NbTaSi2C4 (space group P3m1), -0.8% uniaxial strain along [11-20]
functional: r²SCAN
lowest optical phonon frequency at Γ (imaginary shown as negative): 81.08 cm^-1

CeCl₂F₂ (space group Cmmm)
functional: r2SCAN + SOC
hole-band spin splitting: 0.00 meV
valence-band spin-splitting coefficient α: 0.00 eV Å
spin-orbit-induced spin splitting in the conduction band: 0.00 meV
spin-splitting coefficient αCB: 0.00 eV Å